## NiAs-type PdTe, neutral vacant Pd site (Va_Pd), Pd-rich limit
r²SCAN results
defect formation enthalpy ΔHf: 0.42 eV